DFT results

Q: What does r2SCAN+U give for ZnMn(CO₃)₂ [No. 148]?
A: The unit cell volume (hexagonal axes) is 294.9 Å³, the number of atoms in the cell is 30 and the volume per atom is 9.830 Å³.

Task: estimate the rVV10 result for Nb₂SnS₆ [No. 12].
Answer: unit cell volume (Z = 2) 393.4 Å³

Task: estimate the rVV10 result for IrSnTe₄ [No. 10].
Answer: cell volume (6 atoms) 173.5 Å³

Task: estimate the HSE06 result for cubic antiperovskite Ca₃BiN.
Answer: cell volume (Z = 1) 117.0 Å³ and volume per atom 23.41 Å³